Calculated properties

Compound  Symmetry  Case  Theory  Lowest q = 0 optical phonon frequency ν$_{opt}$ (minus sign if imaginary) [cm⁻¹]
IrCuAl$_{2}$  P$\bar{6}$m2  cell parameters taken from NiCuAl$_{2}$  hybrid DFT (HSE06)  94.40
W$_{3}$Ru  Immm  -  hybrid DFT (HSE06)  108.2